Simulation summary

- antiperovskite Mn3ZnN [Pm-3m]: r2SCAN, harmonic lattice vibrational entropy (r2SCAN, T = 298 K) 132.0 J/(mol K), highest Γ-point phonon frequency without LO-TO splitting (r2SCAN) 678 cm⁻¹, largest imaginary phonon frequency (r2SCAN, given as negative, 0 if none) 0 cm⁻¹, frequency of the lowest-lying optic mode at the Brillouin-zone centre (r²SCAN, imaginary taken as negative) 161 cm⁻¹, r²SCAN mean phonon frequency 257 cm⁻¹, E_ZPE (r2SCAN) 47.8 meV per atom
- α-Dy2Si2O7: r2SCAN, harmonic lattice vibrational entropy (r2SCAN, T = 298 K) 194 J/(mol K), highest Γ-point phonon frequency without LO-TO splitting (r2SCAN) 1043 cm⁻¹, largest imaginary phonon frequency (r2SCAN, given as negative, 0 if none) 0 cm⁻¹, frequency of the lowest-lying optic mode at the Brillouin-zone centre (r²SCAN, imaginary taken as negative) 42 cm⁻¹, r²SCAN mean phonon frequency 448 cm⁻¹, E_ZPE (r2SCAN) 83.3 meV per atom
- NiMn5N5 (nickel manganese nitride) [C2/m]: r2SCAN, harmonic lattice vibrational entropy (r2SCAN, T = 298 K) 212 J/(mol K), highest Γ-point phonon frequency without LO-TO splitting (r2SCAN) 580 cm⁻¹, largest imaginary phonon frequency (r2SCAN, given as negative, 0 if none) 0 cm⁻¹, frequency of the lowest-lying optic mode at the Brillouin-zone centre (r²SCAN, imaginary taken as negative) 150 cm⁻¹, r²SCAN mean phonon frequency 321 cm⁻¹, E_ZPE (r2SCAN) 59.8 meV per atom
- Zn2Al2S5 (zinc aluminum sulfide) [C2]: r2SCAN, harmonic lattice vibrational entropy (r2SCAN, T = 298 K) 232.2 J/(mol K)
- TaCo2B2 [I4/mmm]: r2SCAN, harmonic lattice vibrational entropy (r2SCAN, T = 298 K) 94.0 J/(mol K), highest Γ-point phonon frequency without LO-TO splitting (r2SCAN) 665 cm⁻¹, largest imaginary phonon frequency (r2SCAN, given as negative, 0 if none) 0 cm⁻¹, frequency of the lowest-lying optic mode at the Brillouin-zone centre (r²SCAN, imaginary taken as negative) 157 cm⁻¹, r²SCAN mean phonon frequency 359 cm⁻¹, E_ZPE (r2SCAN) 66.8 meV per atom
- Ti5Si4 (titanium silicide) [Pnma]: r2SCAN, harmonic lattice vibrational entropy (r2SCAN, T = 298 K) 189.9 J/(mol K), highest Γ-point phonon frequency without LO-TO splitting (r2SCAN) 497 cm⁻¹, largest imaginary phonon frequency (r2SCAN, given as negative, 0 if none) 0 cm⁻¹, frequency of the lowest-lying optic mode at the Brillouin-zone centre (r²SCAN, imaginary taken as negative) 98 cm⁻¹, r²SCAN mean phonon frequency 280 cm⁻¹, E_ZPE (r2SCAN) 52.1 meV per atom
- intermetallic Tc2PdPt8 [C2/m]: r2SCAN, harmonic lattice vibrational entropy (r2SCAN, T = 298 K) 407 J/(mol K), highest Γ-point phonon frequency without LO-TO splitting (r2SCAN) 222 cm⁻¹, largest imaginary phonon frequency (r2SCAN, given as negative, 0 if none) 0 cm⁻¹, frequency of the lowest-lying optic mode at the Brillouin-zone centre (r²SCAN, imaginary taken as negative) 85 cm⁻¹, r²SCAN mean phonon frequency 138 cm⁻¹, E_ZPE (r2SCAN) 25.7 meV per atom
- ordered Sc0.5In0.5N [Pna21]: r2SCAN, harmonic lattice vibrational entropy (r2SCAN, T = 298 K) 39.4 J/(mol K), highest Γ-point phonon frequency without LO-TO splitting (r2SCAN) 617 cm⁻¹, largest imaginary phonon frequency (r2SCAN, given as negative, 0 if none) 0 cm⁻¹, frequency of the lowest-lying optic mode at the Brillouin-zone centre (r²SCAN, imaginary taken as negative) 97 cm⁻¹, r²SCAN mean phonon frequency 357 cm⁻¹, E_ZPE (r2SCAN) 66.3 meV per atom
- Zr9C2N4 [P-3c1]: r2SCAN, harmonic lattice vibrational entropy (r2SCAN, T = 298 K) 327 J/(mol K), highest Γ-point phonon frequency without LO-TO splitting (r2SCAN) 564 cm⁻¹, largest imaginary phonon frequency (r2SCAN, given as negative, 0 if none) 0 cm⁻¹, frequency of the lowest-lying optic mode at the Brillouin-zone centre (r²SCAN, imaginary taken as negative) 76 cm⁻¹, r²SCAN mean phonon frequency 299 cm⁻¹, E_ZPE (r2SCAN) 55.6 meV per atom
- intermetallic TiNi8Ga3 [Pm]: r2SCAN, harmonic lattice vibrational entropy (r2SCAN, T = 298 K) 353 J/(mol K), highest Γ-point phonon frequency without LO-TO splitting (r2SCAN) 284 cm⁻¹, largest imaginary phonon frequency (r2SCAN, given as negative, 0 if none) 0 cm⁻¹, frequency of the lowest-lying optic mode at the Brillouin-zone centre (r²SCAN, imaginary taken as negative) 83 cm⁻¹, r²SCAN mean phonon frequency 191 cm⁻¹, E_ZPE (r2SCAN) 35.4 meV per atom
- η-carbide-type Ti3Cu3O: r2SCAN, harmonic lattice vibrational entropy (r2SCAN, T = 298 K) 185.5 J/(mol K), highest Γ-point phonon frequency without LO-TO splitting (r2SCAN) 509 cm⁻¹, largest imaginary phonon frequency (r2SCAN, given as negative, 0 if none) 0 cm⁻¹, frequency of the lowest-lying optic mode at the Brillouin-zone centre (r²SCAN, imaginary taken as negative) 97 cm⁻¹, r²SCAN mean phonon frequency 233 cm⁻¹, E_ZPE (r2SCAN) 43.3 meV per atom
- Zn2InSbO6 [R3]: r2SCAN, harmonic lattice vibrational entropy (r2SCAN, T = 298 K) 203 J/(mol K), highest Γ-point phonon frequency without LO-TO splitting (r2SCAN) 701 cm⁻¹, largest imaginary phonon frequency (r2SCAN, given as negative, 0 if none) 0 cm⁻¹, frequency of the lowest-lying optic mode at the Brillouin-zone centre (r²SCAN, imaginary taken as negative) 106 cm⁻¹, r²SCAN mean phonon frequency 344 cm⁻¹, E_ZPE (r2SCAN) 63.9 meV per atom
- La3Ni2Si3 (lanthanum nickel silicide) [Cmcm]: r2SCAN, harmonic lattice vibrational entropy (r2SCAN, T = 298 K) 279.2 J/(mol K), highest Γ-point phonon frequency without LO-TO splitting (r2SCAN) 394 cm⁻¹, largest imaginary phonon frequency (r2SCAN, given as negative, 0 if none) 0 cm⁻¹, frequency of the lowest-lying optic mode at the Brillouin-zone centre (r²SCAN, imaginary taken as negative) 46 cm⁻¹, r²SCAN mean phonon frequency 165 cm⁻¹, E_ZPE (r2SCAN) 30.7 meV per atom
- ordered In0.5Al0.5N [Pna21]: r2SCAN, harmonic lattice vibrational entropy (r2SCAN, T = 298 K) 32.0 J/(mol K), highest Γ-point phonon frequency without LO-TO splitting (r2SCAN) 736 cm⁻¹, largest imaginary phonon frequency (r2SCAN, given as negative, 0 if none) 0 cm⁻¹, frequency of the lowest-lying optic mode at the Brillouin-zone centre (r²SCAN, imaginary taken as negative) 110 cm⁻¹, r²SCAN mean phonon frequency 430 cm⁻¹, E_ZPE (r2SCAN) 80.0 meV per atom
- Y2Pt8B (yttrium platinum boride) [Amm2]: r2SCAN, harmonic lattice vibrational entropy (r2SCAN, T = 298 K) 439 J/(mol K), highest Γ-point phonon frequency without LO-TO splitting (r2SCAN) 647 cm⁻¹, largest imaginary phonon frequency (r2SCAN, given as negative, 0 if none) 0 cm⁻¹, frequency of the lowest-lying optic mode at the Brillouin-zone centre (r²SCAN, imaginary taken as negative) 36 cm⁻¹, r²SCAN mean phonon frequency 147 cm⁻¹, E_ZPE (r2SCAN) 27.3 meV per atom
- SrTi2O5 [Cmcm]: r2SCAN, harmonic lattice vibrational entropy (r2SCAN, T = 298 K) 157.6 J/(mol K), highest Γ-point phonon frequency without LO-TO splitting (r2SCAN) 728 cm⁻¹, largest imaginary phonon frequency (r2SCAN, given as negative, 0 if none) 0 cm⁻¹, frequency of the lowest-lying optic mode at the Brillouin-zone centre (r²SCAN, imaginary taken as negative) 78 cm⁻¹, r²SCAN mean phonon frequency 353 cm⁻¹, E_ZPE (r2SCAN) 65.6 meV per atom
- AlB2-type ScB2: r2SCAN, harmonic lattice vibrational entropy (r2SCAN, T = 298 K) 33.3 J/(mol K), highest Γ-point phonon frequency without LO-TO splitting (r2SCAN) 760 cm⁻¹, largest imaginary phonon frequency (r2SCAN, given as negative, 0 if none) 0 cm⁻¹, frequency of the lowest-lying optic mode at the Brillouin-zone centre (r²SCAN, imaginary taken as negative) 419 cm⁻¹, r²SCAN mean phonon frequency 488 cm⁻¹, E_ZPE (r2SCAN) 90.8 meV per atom
- LaIrGe3 (lanthanum iridium germanide) [I4mm]: r2SCAN, harmonic lattice vibrational entropy (r2SCAN, T = 298 K) 184.0 J/(mol K), highest Γ-point phonon frequency without LO-TO splitting (r2SCAN) 252 cm⁻¹, largest imaginary phonon frequency (r2SCAN, given as negative, 0 if none) 0 cm⁻¹, frequency of the lowest-lying optic mode at the Brillouin-zone centre (r²SCAN, imaginary taken as negative) 93 cm⁻¹, r²SCAN mean phonon frequency 145 cm⁻¹, E_ZPE (r2SCAN) 27.0 meV per atom
- Zn3InAlO6 (zinc indium aluminum oxide) [R3m]: r2SCAN, harmonic lattice vibrational entropy (r2SCAN, T = 298 K) 208 J/(mol K), highest Γ-point phonon frequency without LO-TO splitting (r2SCAN) 697 cm⁻¹, largest imaginary phonon frequency (r2SCAN, given as negative, 0 if none) 0 cm⁻¹, frequency of the lowest-lying optic mode at the Brillouin-zone centre (r²SCAN, imaginary taken as negative) 55 cm⁻¹, r²SCAN mean phonon frequency 358 cm⁻¹, E_ZPE (r2SCAN) 66.7 meV per atom
- fluorite-type AuIn2: r2SCAN, harmonic lattice vibrational entropy (r2SCAN, T = 298 K) 141.3 J/(mol K), highest Γ-point phonon frequency without LO-TO splitting (r2SCAN) 119 cm⁻¹, largest imaginary phonon frequency (r2SCAN, given as negative, 0 if none) 0 cm⁻¹, frequency of the lowest-lying optic mode at the Brillouin-zone centre (r²SCAN, imaginary taken as negative) 115 cm⁻¹, r²SCAN mean phonon frequency 95 cm⁻¹, E_ZPE (r2SCAN) 17.6 meV per atom
- Zr4FeN2 (zirconium iron nitride) [Cmcm]: r2SCAN, harmonic lattice vibrational entropy (r2SCAN, T = 298 K) 169.4 J/(mol K), highest Γ-point phonon frequency without LO-TO splitting (r2SCAN) 490 cm⁻¹, largest imaginary phonon frequency (r2SCAN, given as negative, 0 if none) 0 cm⁻¹, frequency of the lowest-lying optic mode at the Brillouin-zone centre (r²SCAN, imaginary taken as negative) 76 cm⁻¹, r²SCAN mean phonon frequency 260 cm⁻¹, E_ZPE (r2SCAN) 48.3 meV per atom
- Hf3Si2 (hafnium silicide) [P4/mbm]: r2SCAN, harmonic lattice vibrational entropy (r2SCAN, T = 298 K) 150.0 J/(mol K), highest Γ-point phonon frequency without LO-TO splitting (r2SCAN) 418 cm⁻¹, largest imaginary phonon frequency (r2SCAN, given as negative, 0 if none) 0 cm⁻¹, frequency of the lowest-lying optic mode at the Brillouin-zone centre (r²SCAN, imaginary taken as negative) 101 cm⁻¹, r²SCAN mean phonon frequency 206 cm⁻¹, E_ZPE (r2SCAN) 38.3 meV per atom
- NaBa2Cu3S5 (sodium barium copper sulfide) [C2/m]: r2SCAN, harmonic lattice vibrational entropy (r2SCAN, T = 298 K) 406 J/(mol K), highest Γ-point phonon frequency without LO-TO splitting (r2SCAN) 477 cm⁻¹, largest imaginary phonon frequency (r2SCAN, given as negative, 0 if none) 0 cm⁻¹, frequency of the lowest-lying optic mode at the Brillouin-zone centre (r²SCAN, imaginary taken as negative) 62 cm⁻¹, r²SCAN mean phonon frequency 155 cm⁻¹, E_ZPE (r2SCAN) 28.8 meV per atom
- CaZr5O11 [Cmcm]: r2SCAN, harmonic lattice vibrational entropy (r2SCAN, T = 298 K) 347 J/(mol K), highest Γ-point phonon frequency without LO-TO splitting (r2SCAN) 838 cm⁻¹, largest imaginary phonon frequency (r2SCAN, given as negative, 0 if none) 0 cm⁻¹, frequency of the lowest-lying optic mode at the Brillouin-zone centre (r²SCAN, imaginary taken as negative) 45 cm⁻¹, r²SCAN mean phonon frequency 345 cm⁻¹, E_ZPE (r2SCAN) 64.1 meV per atom
- Sr2CaSbO6 [P21/c]: r2SCAN, harmonic lattice vibrational entropy (r2SCAN, T = 298 K) 244 J/(mol K), highest Γ-point phonon frequency without LO-TO splitting (r2SCAN) 690 cm⁻¹, largest imaginary phonon frequency (r2SCAN, given as negative, 0 if none) 0 cm⁻¹, frequency of the lowest-lying optic mode at the Brillouin-zone centre (r²SCAN, imaginary taken as negative) 82 cm⁻¹, r²SCAN mean phonon frequency 286 cm⁻¹, E_ZPE (r2SCAN) 53.3 meV per atom